Computed values

LDA predicts that B2NP (P-6m2) has a cell volume (Z = 1) of 51.47 Å³ and a volume per atom of 12.87 Å³.